DFT results

1. Cd2S4Si (I-4, #82), carriers: both: PBEsol, with HSE06's band energies size of the Seebeck coefficient with 10¹⁸ holes per cm³, by that model 560 μV/K, holes' density-of-states mass on HSE06's bands 2.27 mₑ, ambipolar mobility 24.3 cm²/(V s)